When Y7Zn3 [Amm2] is calculated with r2SCAN, the magnetic moment is 0.00 μB per formula unit.
We ran PBEsol on ThSi [Pnma] and found that its total spin moment per formula unit is 0.00 μB.
When LuAu2In [No. 225] is calculated with r2SCAN, the magnetic moment per formula unit is 0.00 μB.
When Cs3LaI4Br2 [No. 81] is calculated with r2SCAN, the total spin moment is 0.00 μB per formula unit.
When rock-salt SnSe [Fm-3m] is calculated with vdW-DF3-opt2, the total spin moment per formula unit is 0.00 μB.
When ZrCo3B2 [No. 191] is calculated with r2SCAN+rVV10, the total magnetic moment is 0.00 μB/formula unit.
We ran r2SCAN on Sc5Ru3 [No. 193] and found that its net magnetic moment is 0.00 μB/formula unit.
When Li2CuPSe4 [I-4] is calculated with r2SCAN, the net magnetisation is 0.00 μB per formula unit.
When CsAuS2 [P4/mbm] is calculated with HSE06, the M_tot per f.u. is 0.00 Bohr magnetons.
When PdAuSe4 [No. 10] is calculated with r2SCAN, the magnetic moment per formula unit is 0.00 μB.
When ZnThTa2O8 [No. 3] is calculated with r2SCAN, the magnetic moment is 0.00 μB/formula unit.
We ran r2SCAN+U on MnSb2O4 [No. 135] and found that its total magnetic moment is 0.00 μB per formula unit.
When LiRhGe [No. 129] is calculated with r2SCAN, the total spin moment per formula unit is 0.00 μB.
We ran r2SCAN on BeP2 [No. 141] and found that its total magnetic moment per formula unit is 0.00 μB.
When V3NiO4F4 [Ama2] is calculated with r2SCAN (remark: another spin order may be lower), the total spin moment is 1.00 μB per formula unit.
When Na2NiIrO6 [No. 146] is calculated with r2SCAN+U, the magnetic moment is 0.00 μB per formula unit.
When β-GeSe2 [P21/c] is calculated with r2SCAN+D4, the net magnetisation is 0.00 μB per formula unit.
We ran r2SCAN on L11 PtCu [R-3m] and found that its total magnetic moment is 0.00 μB/formula unit.
When CeGdAs [No. 139] is calculated with r2SCAN, the total magnetic moment per formula unit is 6.85 μB.
We ran r2SCAN on NiIr3O6 [No. 10] and found that its magnetic moment per formula unit is 1.59 μB.
We ran r2SCAN on Ba3SiO3 [No. 121] and found that its total magnetic moment per formula unit is 0.00 μB.
We ran r2SCAN on Zn6(IO6)2(O2) [No. 2] (remark: the magnetic order is undecided) and found that its magnetic moment per formula unit is 0.30 μB.
We ran r2SCAN on BaLa2MnO5 [No. 127] and found that its magnetic moment is 3.00 μB/formula unit.
When YCdPSe [No. 156] is calculated with r2SCAN+rVV10, the net magnetic moment is 0.00 μB/formula unit.
We ran r2SCAN on NaPb2LaSnSe5 [No. 8] and found that its total spin moment is 0.00 μB per formula unit.
When Bi3Sb2S2 [No. 166] is calculated with r2SCAN+rVV10, the magnetic moment is 0.00 μB/formula unit.
When BiCoO3 [No. 160] is calculated with PBEsol (remark: another spin order may be lower), the magnetic moment is 1.39 μB/formula unit.
We ran r2SCAN on PrAgAl2 [R-3m] (remark: 4f moments left out) and found that its net magnetic moment is 0.00 μB per formula unit.
We ran r2SCAN on CaIr2O5 [No. 6] (remark: the magnetic order is undecided) and found that its magnetic moment per formula unit is 0.13 μB.
We ran r2SCAN on CdSnSe2 [Pnma] and found that its total magnetic moment per formula unit is 0.00 μB.
We ran HSEsol on Na2BaSbH [No. 127] and found that its net moment per formula unit is 0.00 μB.
We ran r2SCAN+rVV10 on MgAl14O18(NO3)2(OH)6 [No. 148] and found that its net magnetic moment is 0.00 μB/formula unit.